Simulation summary

r2SCAN+U gives TlNi(SO4)2 (C2/m) an energy above hull (E_hull) of 86 meV atom⁻¹, a density of states at the Fermi energy of 0.08 per eV per atom, a bare Sommerfeld coefficient of 2.3 mJ/(mol K²), a density ρ of 4.45 g/cm³ and an E_form (SOC) of -1.365 eV atom⁻¹.

DFT-r2SCAN predicts that monoclinic rhodium selenide Rh3Se4 (C2/m) has an energy above hull (E_hull) of 38 meV atom⁻¹, an E_coh of 4.23 eV atom⁻¹, a density of states at the Fermi energy of 0.36 per eV per atom, a bare Sommerfeld coefficient of 5.88 mJ/(mol K²) and a density ρ of 7.96 g/cm³.

DFT-r2SCAN gives tetragonal intermetallic Co4RhAl5 (P4/mmm) an energy above hull (E_hull) of 8 meV atom⁻¹, an E_coh of 4.89 eV atom⁻¹, a density of states at the Fermi energy of 0.24 per eV per atom, a bare Sommerfeld coefficient of 5.7 mJ/(mol K²) and a density ρ of 6.69 g/cm³.

DFT-r2SCAN predicts that monoclinic intermetallic VMo2 (C2/m) has an energy above hull (E_hull) of 8 meV atom⁻¹, an E_coh of 5.43 eV atom⁻¹, a density of states at the Fermi energy of 0.54 per eV per atom, a bare Sommerfeld coefficient of 3.81 mJ/(mol K²) and a density ρ of 9.09 g/cm³.

DFT-r2SCAN gives tetragonal intermetallic ScRhInAl4 (P4/mmm) an energy above hull (E_hull) of 30 meV atom⁻¹, an E_coh of 4.38 eV atom⁻¹, a density of states at the Fermi energy of 0.28 per eV per atom, a bare Sommerfeld coefficient of 4.69 mJ/(mol K²) and a density ρ of 4.95 g/cm³.

DFT-r2SCAN gives orthorhombic intermetallic LaMg2Rh (Cmcm) an energy above hull (E_hull) of 0.0 meV atom⁻¹, an E_coh of 3.68 eV atom⁻¹, a density of states at the Fermi energy of 0.64 per eV per atom, a bare Sommerfeld coefficient of 6.00 mJ/(mol K²) and a density ρ of 5.21 g/cm³.

DFT-r2SCAN gives tetragonal intermetallic LaHfPd2 (P4/mmm) an energy above hull (E_hull) of 65 meV atom⁻¹, an E_coh of 5.32 eV atom⁻¹, a density of states at the Fermi energy of 0.73 per eV per atom, a bare Sommerfeld coefficient of 6.84 mJ/(mol K²), a density ρ of 10.39 g/cm³ and an E_form (SOC) of -0.700 eV atom⁻¹.

DFT-r2SCAN gives TiIrZn (P-3m1) an energy above hull (E_hull) of 0.0 meV atom⁻¹, an E_coh of 5.13 eV atom⁻¹, a density of states at the Fermi energy of 0.23 per eV per atom, a bare Sommerfeld coefficient of 1.65 mJ/(mol K²), a density ρ of 11.63 g/cm³ and an E_form (SOC) of -0.699 eV atom⁻¹.

r2SCAN+rVV10 predicts that AgNiTe4 (P2/m) has an energy above hull (E_hull) of 45 meV atom⁻¹, an E_coh of 3.11 eV atom⁻¹, a density of states at the Fermi energy of 0.49 per eV per atom, a bare Sommerfeld coefficient of 7.02 mJ/(mol K²), a density ρ of 7.62 g/cm³ and an E_form (SOC) of -0.098 eV atom⁻¹.

DFT-r2SCAN gives tetragonal intermetallic Sc2Au2Ga (P4/mbm) an energy above hull (E_hull) of 86 meV atom⁻¹, an E_coh of 4.29 eV atom⁻¹, a density of states at the Fermi energy of 0.56 per eV per atom, a bare Sommerfeld coefficient of 6.60 mJ/(mol K²), a density ρ of 9.48 g/cm³ and an E_form (SOC) of -0.774 eV atom⁻¹.

DFT-r2SCAN predicts that hexagonal yttrium iridium silicide YIr6Si4 (P-6m2) has an energy above hull (E_hull) of 2 meV atom⁻¹, an E_coh of 6.87 eV atom⁻¹, a density of states at the Fermi energy of 0.27 per eV per atom, a bare Sommerfeld coefficient of 7.0 mJ/(mol K²), a density ρ of 13.95 g/cm³ and an E_form (SOC) of -0.889 eV atom⁻¹.

DFT-r2SCAN gives monoclinic gallium hafnium nitride GaHf6N3 (P21/m) an energy above hull (E_hull) of 104 meV atom⁻¹, an E_coh of 6.80 eV atom⁻¹, a density of states at the Fermi energy of 0.44 per eV per atom, a bare Sommerfeld coefficient of 10.3 mJ/(mol K²), a density ρ of 12.85 g/cm³ and an E_form (SOC) of -1.266 eV atom⁻¹.

DFT-r2SCAN gives Zr2AuB2 (Cmmm) an energy above hull (E_hull) of 61 meV atom⁻¹, an E_coh of 6.25 eV atom⁻¹, a density of states at the Fermi energy of 0.48 per eV per atom, a bare Sommerfeld coefficient of 5.60 mJ/(mol K²), a density ρ of 9.32 g/cm³ and an E_form (SOC) of -0.827 eV atom⁻¹.

r2SCAN+rVV10 predicts that monoclinic Cu3ReCl2F6 (C2/m) has an energy above hull (E_hull) of 35 meV atom⁻¹, an E_coh of 3.95 eV atom⁻¹, a density of states at the Fermi energy of 0.32 per eV per atom, a bare Sommerfeld coefficient of 9.1 mJ/(mol K²), a density ρ of 5.27 g/cm³ and an E_form (SOC) of -1.586 eV atom⁻¹.

DFT-r2SCAN predicts that orthorhombic intermetallic Ta3WMn4 (Pmmm) has an energy above hull (E_hull) of 74 meV atom⁻¹, an E_coh of 5.62 eV atom⁻¹, a density of states at the Fermi energy of 0.30 per eV per atom, a bare Sommerfeld coefficient of 5.76 mJ/(mol K²), a density ρ of 14.16 g/cm³ and an E_form (SOC) of -0.037 eV atom⁻¹.

DFT-r2SCAN predicts that orthorhombic strontium cobalt germanide SrCoGe3 (Cmmm) has an energy above hull (E_hull) of 89 meV atom⁻¹, an E_coh of 3.93 eV atom⁻¹, a density of states at the Fermi energy of 0.47 per eV per atom, a bare Sommerfeld coefficient of 5.60 mJ/(mol K²) and a density ρ of 6.11 g/cm³.

DFT-r2SCAN gives monoclinic magnesium manganese titanium sulfide Mg2MnTi2S6 (C2/m) an energy above hull (E_hull) of 78 meV atom⁻¹, an E_coh of 4.55 eV atom⁻¹, a density of states at the Fermi energy of 0.26 per eV per atom, a bare Sommerfeld coefficient of 6.7 mJ/(mol K²) and a density ρ of 3.26 g/cm³.

DFT-r2SCAN gives hexagonal intermetallic LaRh2Ir3 (P6/mmm) an energy above hull (E_hull) of 29 meV atom⁻¹, an E_coh of 6.42 eV atom⁻¹, a density of states at the Fermi energy of 1.11 per eV per atom, a bare Sommerfeld coefficient of 15.66 mJ/(mol K²), a density ρ of 14.55 g/cm³ and an E_form (SOC) of -0.402 eV atom⁻¹.

In the lab, Rh3Al (phase not stated) shows a density of 10.089 g/cm³ (X-ray). DFT-r2SCAN predicts that hexagonal intermetallic Rh3Al (P63/mmc) has an energy above hull (E_hull) of 82 meV atom⁻¹, an E_coh of 5.48 eV atom⁻¹, a density of states at the Fermi energy of 0.70 per eV per atom, a bare Sommerfeld coefficient of 6.60 mJ/(mol K²) and a density ρ of 10.19 g/cm³.

DFT-r2SCAN predicts that HfNiPdIn (F-43m) has an energy above hull (E_hull) of 53 meV atom⁻¹, an E_coh of 4.93 eV atom⁻¹, a density of states at the Fermi energy of 0.61 per eV per atom, a bare Sommerfeld coefficient of 5.80 mJ/(mol K²), a density ρ of 11.59 g/cm³ and an E_form (SOC) of -0.552 eV atom⁻¹.

r2SCAN+U gives RaMn2Cm2O7 (I4/mmm) an energy above hull (E_hull) of 21 meV atom⁻¹, a density of states at the Fermi energy of 0.08 per eV per atom, a bare Sommerfeld coefficient of 0.22 ×10⁻⁴ k_B/K per atom, a density ρ of 9.86 g/cm³, a total magnetic moment of 0.00 μB per formula unit and an E_form (SOC) of -2.849 eV atom⁻¹.

DFT-r2SCAN gives Pd12InSb3 (P4/mmm) an energy above hull (E_hull) of 35 meV atom⁻¹, an E_coh of 4.11 eV atom⁻¹, a density of states at the Fermi energy of 0.47 per eV per atom, a bare Sommerfeld coefficient of 17.6 mJ/(mol K²), a density ρ of 11.28 g/cm³ and an E_form (SOC) of -0.404 eV atom⁻¹.

DFT-r2SCAN predicts that CaMgCu (P21/c) has an energy above hull (E_hull) of 17 meV atom⁻¹, an E_coh of 2.67 eV atom⁻¹, a density of states at the Fermi energy of 0.51 per eV per atom, a bare Sommerfeld coefficient of 3.57 mJ/(mol K²) and a density ρ of 3.08 g/cm³.

DFT-r2SCAN predicts that SrMoNiP2 (I-4m2) has an energy above hull (E_hull) of 24 meV atom⁻¹, an E_coh of 4.63 eV atom⁻¹, a density of states at the Fermi energy of 0.38 per eV per atom, a bare Sommerfeld coefficient of 4.45 mJ/(mol K²) and a density ρ of 5.44 g/cm³.